DFT results

Crystal & Symmetry & Functional & Fixed-lattice dE_g/dT near 300 K [meV/K] & PBEsol high-frequency dielectric constant & PBEsol static relative permittivity ε$_{r}$ & Average energy of the IR-active phonons calculated with PBEsol [meV] \\
\hline
KBaSb & P6$_{3}$/mmc & DFT-PBEsol & 0.078 & 9.2 & 20.5 & 14 \\
NaZrReH$_{6}$ & F$\bar{4}$3m & DFT-PBEsol & -0.952 & 9.4 & 21.6 & 33 \\